Calculated properties

At the DFT (r2SCAN) level, Ra3Sr3S2O4 (P-1, #2) shows a volume of the unit cell (Z = 1) of 293.8 Å³ and a volume per atom of 24.48 Å³.

According to r²SCAN+rVV10, Ba5Al4Si4H6 (R3m, #160) has a unit cell volume (hexagonal axes, Z = 3) of 1190 Å³.